First-principles data

formula	symmetry	functional	result
ClGaSb	P-3m1	vdW-DF-C09	volume of the conventional unit cell (Z = 2) 147.5 Å³; volume per atom 24.59 Å³
CaGa2 intermetallic	P6_3/mmc	PBE	cell volume V (6 atoms) 129.5 Å³
zirconium niobium titanium silicide ZrNbTi2Si4	Cmmm	PET-OMat-S (machine-learned potential)	cell volume V (16 atoms) 255.8 Å³
Sr5Ta4O15	P-3c1	HSE06	cell volume V 640.8 Å³; number of formula units Z 2
potassium thallium indium bromide KTl2InBr4	P2/m	PET-MAD-S 1.6 (machine-learned potential)	unit-cell volume 294.1 Å³; number of atoms in the cell 8
Se (selenium)	P3_121	PET-OMat-S+D3(BJ) (machine-learned potential)	unit cell volume (3 atoms) 75.89 Å³
Ag2Cd2InGa	Pm	HSEsol	unit cell volume 116.2 Å³; number of atoms in the cell 6
tantalum tungsten carbide Ta3W3C4	P3m1	MACE-MPA-0 (machine-learned potential)	cell volume (Z = 2) 245.3 Å³; volume per atom 12.27 Å³
Ta2Cr3Ge	P63/mmc	r2SCAN	cell volume V 166.7 Å³; number of atoms in the cell 12
Ca5MgS6	C2/m	r²SCAN+D4	cell volume (Z = 2) 527.8 Å³
cesium rubidium tungsten fluoride CsRbWF6	P3m1	PBEsol	conventional cell volume (Z = 1) 159.8 Å³; volume per atom 17.76 Å³
U2Os3Ga	P63/mmc	r2SCAN	unit-cell volume 209.0 Å³; number of atoms in the cell 12